{"compound": "Al1 In3 P4", "space_group": "Cmce", "method": "PET-OMat-S (machine-learned potential)", "conventional cell volume [Å³]": 656.9, "number of formula units Z": 4, "volume per atom [Å³]": 20.53}
{"compound": "Ti5Pt3", "space_group": "P-4m2", "method": "PBEsol", "conventional cell volume [Å³]": 121.8, "number of atoms in the cell": 8}
{"compound": "Hg1 Rb1 Sc1 Se3", "space_group": "Cmcm", "method": "r²SCAN+rVV10", "conventional cell volume (24 atoms) [Å³]": 661.0}
{"compound": "Cu3Al", "space_group": "I4/mmm", "method": "r2SCAN", "conventional cell volume (Z = 2) [Å³]": 96.40, "volume per atom [Å³]": 12.05}
{"compound": "gallium monosulfide", "space_group": "R3m", "method": "PBE+D3(BJ)", "conventional cell volume (hexagonal axes) [Å³]": 260.4, "number of formula units Z": 6, "volume per atom [Å³]": 21.70}
{"compound": "ScInS3", "space_group": "Cmc21", "method": "r²SCAN+rVV10", "conventional cell volume [Å³]": 465.8, "number of formula units Z": 4}
{"compound": "Be1 Cd1 Hg1 Se3", "space_group": "P3m1", "method": "PET-MAD-S 1.6 (machine-learned potential)", "conventional cell volume [Å³]": 150.1, "number of formula units Z": 1}
{"compound": "B4 Mn1 U1", "space_group": "Pbam", "method": "r2SCAN", "conventional cell volume [Å³]": 236.9, "number of formula units Z": 4, "volume per atom [Å³]": 9.870}